{"compound": "PtIrTe4", "space_group": "P2/m", "method": "r2SCAN+rVV10", "elastic constant C46 [GPa]": -9.9}
{"compound": "La₂Zn₅Ge", "space_group": "Cmcm", "method": "r2SCAN", "elastic constant C44 [GPa]": 33.1, "elastic constant C55 [GPa]": 54.0, "elastic constant C66 [GPa]": 38.0}
{"compound": "GeNb₂O₆", "space_group": "R3m", "method": "r2SCAN", "elastic constant C11 [GPa]": 171, "elastic constant C12 [GPa]": 84.6, "elastic constant C13 [GPa]": -6.1, "elastic constant C33 [GPa]": 125, "elastic constant C44 [GPa]": 38.7, "elastic constant C14 [GPa]": 0.4}
{"compound": "V3Rh2Ir3", "space_group": "Immm", "method": "r2SCAN", "elastic constant C11 [GPa]": 419, "elastic constant C12 [GPa]": 258, "elastic constant C13 [GPa]": 220, "elastic constant C22 [GPa]": 365, "elastic constant C23 [GPa]": 200, "elastic constant C33 [GPa]": 421}
{"compound": "ordered SrSnAs₀.₅P₀.₅", "space_group": "P4mm", "method": "r2SCAN+rVV10", "elastic constant C11 [GPa]": 73.6, "elastic constant C12 [GPa]": 49.9, "elastic constant C13 [GPa]": 10.9, "elastic constant C33 [GPa]": 117, "elastic constant C44 [GPa]": 18.7, "elastic constant C66 [GPa]": 47.4}
{"compound": "La₂IrZn₂", "space_group": "C2/m", "method": "r2SCAN", "elastic constant C46 [GPa]": 3.6}
{"compound": "ZrIn₃", "space_group": "I4/mmm", "method": "r2SCAN", "elastic constant C11 [GPa]": 145, "elastic constant C12 [GPa]": 62.4, "elastic constant C13 [GPa]": 48.2, "elastic constant C33 [GPa]": 147, "elastic constant C44 [GPa]": 46.6, "elastic constant C66 [GPa]": 64.2}
{"compound": "Cr₂TaTe₆", "space_group": "C2/m", "method": "r2SCAN+rVV10", "elastic constant C46 [GPa]": 3.4}